Q: What does HSE06 give for BaGeH3 in C2?
A: The magnetic moment is 0.00 μB per formula unit.

Task: estimate the r2SCAN+rVV10 result for Tl3Ce3US8 in R-3m.
Answer: total magnetic moment 5.00 μB per formula unit

Q: What does PBEsol give for Zr2Nb3Si4 in P2_1/c?
A: The magnetic moment is 0.00 μB/formula unit.

Q: What does r2SCAN give for YMg6Zr in P4/mmm?
A: The total spin moment per formula unit is 0.00 μB.

Task: estimate the r2SCANh result for LiCa2BiTi4O12 in P4_2mc.
Answer: magnetic moment per formula unit 0.00 μB

Q: What does r2SCAN give for Cs3ReF8 in I4/mmm (remark: the magnetic order is undecided)?
A: The total spin moment is 2.00 μB/formula unit.

Q: What does r2SCAN+rVV10 give for CaRuP in P4/nmm?
A: The total spin moment per formula unit is 0.00 μB.

Task: estimate the r2SCAN result for Na2PdCl4 in P4/mmm.
Answer: total magnetic moment 0.00 μB/formula unit

Task: estimate the HSE06 result for L21 ZrCo2Al (remark: other calculations of this phase find no net moment).
Answer: total spin moment 1.03 μB per formula unit

Task: estimate the r2SCAN result for MgZr2Hg3 in P4/mmm.
Answer: magnetic moment 0.00 μB/formula unit

Q: What does r2SCAN give for Ba12BiV7O30(O2) in Cm?
A: The total moment μ_tot is 0.00 μB per formula unit.

Task: estimate the r2SCAN result for Y2W3O12 in R-3c.
Answer: total magnetic moment per formula unit 0.00 μB

Task: estimate the r2SCAN+rVV10 result for RbSn2Sb2 in C2/m.
Answer: total spin moment 0.00 μB per formula unit

Task: estimate the r2SCAN+rVV10 result for RbAcMg2S4 in R-3m.
Answer: total magnetic moment per formula unit 0.00 μB

Q: What does HSEsol give for MgZnBe2Te4 in I-4?
A: The total spin moment is 0.00 μB per formula unit.

Task: estimate the r2SCAN result for CsAg3O4 in P4/mmm.
Answer: magnetic moment 0.00 μB per formula unit

Task: estimate the r2SCAN+D3(BJ) result for MnFeS2 in P-4m2.
Answer: total magnetic moment per formula unit 7.22 μB

Q: What does r2SCAN give for ZnC2O4 in P2_1/c?
A: The magnetic moment is 0.00 μB/formula unit.

Task: estimate the r2SCAN result for EuNb2B6 in P6/mmm.
Answer: total spin moment 0.00 μB/formula unit

Task: estimate the WC result for TaCo6Ti5 in Cmmm (remark: doubtful).
Answer: net moment 4.88 μB/formula unit

Q: What does WC give for Ti2CoMg in F-43m (remark: another spin order may be lower)?
A: The total magnetic moment is 1.23 μB per formula unit.

Task: estimate the r2SCAN result for Rb4Au7Sn2 in R-3m.
Answer: total spin moment per formula unit 0.00 μB

Task: estimate the HSE06+D3 result for PoSe2 in P-3m1.
Answer: net magnetisation per formula unit 0.00 Bohr magnetons

Task: estimate the r2SCAN result for BaPd2Sb2 in P4/nmm.
Answer: magnetic moment 0.00 μB per formula unit

Q: What does r2SCAN give for ScZr2Rh in P4mm?
A: The total moment μ_tot is 0.78 μB per formula unit.

Task: estimate the r2SCAN+U result for Rb2FeF4 in I4/mmm.
Answer: net moment per formula unit 0.00 μB

Task: estimate the r2SCAN+rVV10 result for Cs2PtTe8Se8 in P-4b2.
Answer: total spin moment 0.00 μB per formula unit

Task: estimate the r2SCAN result for AcPtAu in P-6m2.
Answer: total spin moment 0.00 μB per formula unit

Task: estimate the PBE+U result for Li4BiMn3O8 in R-3m (remark: another spin order may be lower).
Answer: magnetic moment 13.58 μB/formula unit

Q: What does r2SCAN give for Ni5Cu4 in I4/mmm (remark: the magnetic order is undecided)?
A: The magnetic moment per formula unit is 2.58 μB.

Q: What does r2SCAN+rVV10 give for La2ThGeSe3 in Cc?
A: The total spin moment is 0.00 μB/formula unit.

Task: estimate the r2SCAN+U result for FeVO4 in F-43m.
Answer: net magnetisation per formula unit 0.00 Bohr magnetons